Simulation summary

Q: What does DFT-r2SCAN give for IrPt3B2 in C2/m?
A: The N_5d(EF) of Ir in states/(eV·Ir atom) is 0.42, the N_5d(EF) of Pt in states/(eV·Pt atom) is 0.29 and the N_2p(EF) of B in states/(eV·B atom) is 0.087.

Q: What does HSE12s give for AlCoIrZr in F-43m?
A: The volume per atom is 15.3 Å³/atom.

Q: What does DFT-r2SCAN give for a neutral Fe_Al center in Al₂FeMn in Fm-3m (pure-element reservoirs, 32-atom supercell)?
A: The E_form is -0.13 eV.

Q: What does DFT-HSE06 give for PdSrBr₆ in R-3?
A: The calculated Eg is 1.87 eV.